compound, symmetry, case, method, result
ordered Cs₀.₅Rb₀.₅CaAs, P4mm, -, GGA-PBEsol, electron band mass 0.22 m₀
AsSBr, P2₁/c, at 300 K, r2SCAN+rVV10, phonon thermal conductivity 1.0 W m⁻¹ K⁻¹; isotope-pure lattice thermal conductivity (LTC) 1.0 W m⁻¹ K⁻¹; lattice contribution to the thermal conductivity with 100 nm grains 0.86 W m⁻¹ K⁻¹; lattice thermal diffusivity α_L 0.68 mm²/s; constant-volume heat capacity 1.48 MJ/(m³ K); anharmonic phonon line width in % of frequency (heat-capacity-weighted average) 2.0